Crystal  Symmetry  Case  Method  Energy difference ΔE with respect to the unstrained lattice [meV per atom]  σ_shear [GPa]
LuScAs₂O₈  I4̄m2  +1.5% [001]/[100] shear strain  r²SCAN+SOC  0.674  1.192